DFT results

Formula  Symmetry  Method  Remark  Ionic contribution to the electro-optic coefficient r<sub>62</sub> [pm/V]  Ionic contribution to the electro-optic coefficient r<sub>11</sub> [pm/V]  Ionic contribution to the electro-optic coefficient r<sub>12</sub> [pm/V]  Ionic contribution to the electro-optic coefficient r<sub>21</sub> [pm/V]  Ionic contribution to the electro-optic coefficient r<sub>13</sub> [pm/V]  Ionic contribution to the electro-optic coefficient r<sub>61</sub> [pm/V]
Zr<sub>3</sub>Lu<sub>4</sub>O<sub>12</sub>  P1, no. 1  DFT-r2SCAN  signs depend on the cell's orientation  -1.21  -0.88  0.78  -0.62  -0.60  0.58